Calculated properties

We ran PBEsol on zirconium selenide (Zr₃Se) [Cmcm] and found that its unit cell volume (Z = 4) is 321.1 Å³ and its volume per atom is 20.07 Å³. When Mg3ZnSi2O8 [P-3m1] is calculated with MACE-MPA-0+D3(BJ) (machine-learned potential), the unit cell volume is 148.1 Å³, the number of formula units Z is 1 and the volume per atom is 10.58 Å³. We ran r2SCAN+U on scandium vanadium oxide (Sc₂V₂O₇) [Fd3̄m] and found that its conventional cell volume (88 atoms) is 910.8 Å³. We ran r2SCAN on intermetallic WPd₃Pt₁₂ [P4/mmm] and found that its unit-cell volume (16 atoms) is 243.0 Å³. We ran r2SCAN on calcium yttrium palladium hydride (CaYPdH₅) [I4mm] and found that its unit-cell volume is 172.0 Å³, its number of formula units Z is 2 and its volume per atom is 10.75 Å³. We ran PBEsol on intermetallic NbW₃ [R3̄m] and found that its volume of the conventional unit cell (hexagonal axes) is 192.2 Å³ and its number of atoms in the cell is 12. When Al₅Sb₄Bi [R3m] is calculated with PET-OMat-S+D3(BJ) (machine-learned potential), the unit cell volume (hexagonal axes) is 891.4 Å³ and the number of atoms in the cell is 30. We ran r2SCAN on lithium zinc oxide (Li₁₀Zn₄O₉) [P4₂/nmc] and found that its cell volume (46 atoms) is 431.9 Å³ and its volume per atom is 9.390 Å³. When iron cobalt boride (FeCo₅B₂) [P2₁] is calculated with PET-OMat-S (machine-learned potential), the unit-cell volume (16 atoms) is 151.0 Å³ and the volume per atom is 9.436 Å³. We ran r2SCAN on LuSF [R3̄m] and found that its unit cell volume (hexagonal axes) is 329.3 Å³ and its number of formula units Z is 6. When lead zinc selenide (PbZnSe₂) [R3m] is calculated with PBEsol, the cell volume V (hexagonal axes, 12 atoms) is 348.3 Å³. We ran HSE06 on Zn₆SnSiNF [F4̄3m] and found that its cell volume (40 atoms) is 627.0 Å³ and its volume per atom is 15.67 Å³. When MoNi9Ga2 [P4/mmm] is calculated with r2SCAN, the unit cell volume (12 atoms) is 134.5 Å³. When CdNiC2O6 [R-3] is calculated with r2SCAN, the unit cell volume (hexagonal axes) is 304.0 Å³ and the number of atoms in the cell is 30. When barium strontium indium nitride (BaSrIn₂N₂) [Imma] is calculated with PBEsol, the volume of the conventional unit cell is 520.6 Å³ and the number of atoms in the cell is 24. We ran rigid-ion Morse (force field) on α-quartz GeO₂ [P3₂21] and found that its unit cell volume (9 atoms) is 149.6 Å³. We ran SevenNet-l3i5 (machine-learned potential) on iron nickel silicide (FeNi₃Si₄) [R3] and found that its unit cell volume (hexagonal axes, 24 atoms) is 270.6 Å³. We ran optB88-vdW on HfNi4Zn2Ge [P4/mmm] and found that its cell volume V (Z = 1) is 103.9 Å³. We ran r2SCAN on hafnium germanide (Hf₃Ge₂) [P4/mbm] and found that its cell volume V is 187.4 Å³ and its number of atoms in the cell is 10. When Be₂Mg₂Se₃Te [R3m] is calculated with PBEsol, the unit cell volume (hexagonal axes) is 545.5 Å³ and the number of formula units Z is 3. When zinc-blende MgTe is calculated with PBE, the unit cell volume (8 atoms) is 275.6 Å³. When gallium aluminum phosphide (GaAlP₂) [R3m] is calculated with GFN1-xTB (tight binding), the cell volume V (hexagonal axes) is 262.9 Å³ and the number of formula units Z is 3. When intermetallic CaZn [Pm3̄m] is calculated with r2SCAN, the volume of the unit cell (2 atoms) is 48.73 Å³. We ran r2SCAN on CuGaO2 [Pna21] and found that its cell volume V is 190.6 Å³ and its number of atoms in the cell is 16.